First-principles data

When KBiSTe in P21/m is calculated with PBEsol, the volume of the unit cell is 247.7 Å³ and the number of formula units Z is 2.
When TiGe<sub>2</sub>C<sub>3</sub> in #186 is calculated with PET-MAD-S 1.6+D3(BJ) (machine-learned potential), the cell volume V (Z = 2) is 147.3 Å³.
We ran LDA on Sc<sub>6</sub>Ru<sub>3</sub>Ir<sub>2</sub> in #71 and found that its unit cell volume (Z = 2) is 370.5 Å³ and its volume per atom is 16.84 Å³.
We ran optB88-vdW on Au2AlGaS4 in I222 and found that its cell volume (16 atoms) is 351.2 Å³ and its volume per atom is 21.95 Å³.
We ran PBE on hexagonal diamond Si in #194 and found that its unit cell volume (4 atoms) is 82.01 Å³.
We ran r2SCAN on Au<sub>4</sub>Sn<sub>3</sub>Sb in #139 and found that its cell volume V is 369.0 Å³ and its number of formula units Z is 2.
We ran r2SCAN on Ra2Be4AsP3 in Amm2 and found that its volume of the conventional unit cell (20 atoms) is 387.2 Å³.
When Pb<sub>3</sub>Zn<sub>2</sub>Se<sub>2</sub>Te<sub>3</sub> in #8 is calculated with PBEsol, the conventional cell volume is 620.7 Å³ and the number of atoms in the cell is 20.
We ran HSEsol on beta-KBiS<sub>2</sub> and found that its unit cell volume (hexagonal axes, 12 atoms) is 315.5 Å³ and its volume per atom is 26.29 Å³.
We ran r²SCAN+rVV10 on Y<sub>2</sub>GaS in #63 and found that its unit cell volume is 356.0 Å³ and its number of atoms in the cell is 16.
We ran mBEEF on Zr<sub>6</sub>CoSe<sub>2</sub> in #189 and found that its cell volume (9 atoms) is 171.5 Å³.
When SrVAlS<sub>4</sub> in #125 is calculated with vdW-DF, the cell volume V is 355.8 Å³ and the number of atoms in the cell is 14.
When HoCuS<sub>2</sub> in #156 is calculated with r²SCAN+rVV10, the cell volume V (4 atoms) is 78.96 Å³ and the volume per atom is 19.74 Å³.
When K<sub>4</sub>Hf<sub>3</sub>TiS<sub>8</sub> in #166 is calculated with PET-MAD-S 1.6 (machine-learned potential), the cell volume V (hexagonal axes, 48 atoms) is 1037 Å³.
We ran r²SCAN+rVV10 on FeIn<sub>31</sub>Te<sub>16</sub>S<sub>32</sub> in #8 and found that its conventional cell volume (Z = 2) is 4923 Å³.
When Ba<sub>3</sub>Fe<sub>2</sub>O<sub>5</sub>Br<sub>2</sub> in #199 is calculated with r²SCAN+U+rVV10, the volume of the unit cell is 1018 Å³ and the number of atoms in the cell is 48.